First-principles data

Calculations on ordered ZnBr0.5Cl1.5 (Pmm2) with r2SCAN+rVV10 yield an average atomic basin volume of zinc from Bader analysis of 12.7 Å³, an average atomic basin volume of bromine from Bader analysis of 33.9 Å³ and an average atomic basin volume of chlorine from Bader analysis of 29.5 Å³. With r2SCAN, we obtain for InBiO2 (P63/mmc) an average atomic basin volume of bismuth from Bader analysis of 26.7 Å³, an average atomic basin volume of indium from Bader analysis of 12.3 Å³ and an average atomic basin volume of oxygen from Bader analysis of 14.0 Å³. With r2SCAN, we obtain for PdCr2V3 (P4/mmm) an average atomic basin volume of vanadium from Bader analysis of 11.3 Å³, an average atomic basin volume of chromium from Bader analysis of 13.8 Å³ and an average atomic basin volume of palladium from Bader analysis of 18.7 Å³. Calculations on BiBa4O6 (R-3c) with r2SCAN yield an average atomic basin volume of barium from Bader analysis of 24.7 Å³, an average atomic basin volume of bismuth from Bader analysis of 15.0 Å³ and an average atomic basin volume of oxygen from Bader analysis of 16.1 Å³.